First-principles data

When orthorhombic ZrSc2Mg2 [Fmmm] is calculated with r²SCAN, the DOS within ~0.4 eV of E_F is 0.822 states/eV per atom.

We ran r²SCAN on trigonal Ga2Cr3MoC2 [P3m1] and found that its Mo 4d partial density of states at the Fermi level per eV per Mo atom is 0.53, its Cr 3d partial density of states at the Fermi level per eV per Cr atom is 0.36, its Ga 4s partial density of states at the Fermi level per eV per Ga atom is 0.005, its Ga 4p partial density of states at the Fermi level per eV per Ga atom is 0.086 and its C 2p partial density of states at the Fermi level per eV per C atom is 0.041.

When an ultrathin sheet of monoclinic ordered Sn0.8Ge0.2Se2 [C2/m] (2 layers) is calculated with HSE06+D3, the cleavage energy E_cl is 0.23 J m⁻².

When cubic Zn3Ni2Ge [Fd-3m] is calculated with r²SCAN, the free-carrier plasma frequency is 4.8 eV, the square root of the mean-square Fermi velocity is 0.62 ×10⁶ m/s, the Allen–Dynes logarithmically averaged phonon energy is 14 meV, the root-mean-square phonon energy ħω_2 weighted by electron–phonon coupling is 18 meV, the EPC constant λ × second moment of the phonon energy ⟨ω²⟩ is 100 meV² and the energy below which phonons contribute 50% of the EPC constant λ is 15 meV.

We ran r²SCAN+SOC on hexagonal GaAuZr [P63mc] and found that its average volume per atom is 18.5 Å^3/atom.

When cubic NpBaO3 [Pm-3m] is calculated with r²SCAN shifted to the HSE06 gap, the photon energy at which the direct absorption coefficient reaches 10 μm⁻¹ is 3.71 eV, the α_dir(589 nm) is 0.00 per μm and the ideal solar cell efficiency for a 0.5 μm thick absorber with direct absorption only is 0.7 %.

We ran GGA-PBEsol on a neutral S_Se center in a sheet of ordered PtS1.5Se0.5 (36-atom cell, from the pure elements) and found that its E_form is -0.09 eV.

When ThCr2Si2-type Ni2LaAs2 is calculated with r²SCAN, the D_calc is 7.78 g/cm3, the E_hull (compound itself excluded from the hull) is 41 meV atom⁻¹, the cohesion energy is 4.69 eV atom⁻¹ and the total DOS at the Fermi energy is 0.50 per eV per atom.

We ran r²SCAN on orthorhombic BeSiAsP [I212121] and found that its Be-projected mean phonon frequency is 498 cm-1, its Si-projected mean phonon frequency is 361 cm-1, its As-projected mean phonon frequency is 191 cm-1 and its P-projected mean phonon frequency is 314 cm-1.

We ran r²SCAN+U+rVV10 on monoclinic CrTlK2Cl8 [P2/m] and found that its conduction-band effective mass is 1.20 m0.

We ran DFT-LDA on orthorhombic SnIrCoMn [Pmmm] and found that its magnetization M is 1.04 Bohr magnetons per atom.

We ran r²SCAN on the (111) face of C15 Fe2Hf (outermost layer 3 Fe, subsurface Hf) and found that its vacuum work function is 4.35 eV.

When Tutton salt K2Cu(SeO4)2·6H2O is calculated with r²SCAN, the stiffness matrix element C11 is 34.5 GPa, the stiffness matrix element C12 is 18.5 GPa, the stiffness matrix element C13 is 20.2 GPa, the stiffness matrix element C22 is 45.4 GPa, the stiffness matrix element C23 is 15.2 GPa and the stiffness matrix element C33 is 43.2 GPa.

We ran r²SCAN on rhombohedral ScSbB2O6 [R-3] and found that its bulk elastic modulus is 154 GPa.

We ran r²SCAN on orthorhombic CuRu3Hf4 [Pmmm] and found that its real part of the dielectric function at 633 nm is 1.2 and its optical dielectric constant (imaginary part, 633 nm) is 23.

We ran HSE on S vacancy in IrPS [P213] and found that its (−1/−2) double acceptor level above the valence band is 2.56 eV and its (−1/−2) double acceptor level below the conduction band is 0.15 eV.

We ran r²SCAN with HSE06 band edges on a Sm_La center in orthorhombic AlLaO3 [Cmcm] (site 8e at 0.33 0 0) and found that its N_unpaired (excluding 4f, q = +1) is 1 and its N_unpaired (excluding 4f, q = 0) is 0.00.

We ran r²SCAN on orthorhombic AuNiMn [Cmcm] and found that its V_zz at the Mn nucleus is -0.84 ×10²¹ V/m², its Mn quadrupolar coupling constant C_Q (absolute value) is 6.70 MHz, its highest Mn NQR frequency is 1.89 MHz, its V_zz at the Ni nucleus is -1.43 ×10²¹ V/m² and its asymmetry parameter η of the Ni EFG tensor is 0.07.

When trigonal Mn6O [P-31m] (-1.5% uniaxial strain along [11-20]) is calculated with GGA-PBEsol, the DOS within ~0.2 eV of E_F is 1.162 states/eV per atom, the strain energy is 2.043 meV atom⁻¹ and the tension-positive uniaxial stress is -4.232 GPa.

When trigonal CrTlGe2Br8 [P-3] is calculated with HSE, the computed band gap E_g is 2.37 eV.

We ran r²SCAN on tetragonal Pd12VZr3 [P4/mmm] and found that its magnetization M is 0.12 Bohr magnetons per atom.

We ran r²SCAN+rVV10 on trigonal Ba3TeSe2 [P-3m1] and found that its barium 5p occupation number per atom is 6.0, its band center ε_5p − E_VBM of occupied Ba states is -12.34 eV, its tellurium 5s occupation number per atom is 1.8, its band center ε_5s − E_VBM of occupied Te states is -9.10 eV, its tellurium 5p occupation number per atom is 5.4 and its band center ε_5p − E_VBM of occupied Te states is -0.79 eV.

We ran r²SCAN+SOC on hole carriers in cubic double perovskite WMgPb2O6 and found that its Seebeck coefficient at 900 K and a carrier concentration of 1e+18 cm⁻³ is 734 μV K⁻¹, its Seebeck coefficient at 900 K and a carrier concentration of 1e+19 cm⁻³ is 537 μV K⁻¹, its Seebeck coefficient at 900 K and a carrier concentration of 1e+20 cm⁻³ is 345 μV K⁻¹ and its Seebeck coefficient at 900 K and a carrier concentration of 1e+21 cm⁻³ is 194 μV K⁻¹.

When orthorhombic SnPd2Mg6 [Immm] is calculated with r²SCAN, the computed SOC-corrected band gap is 0.00 eV.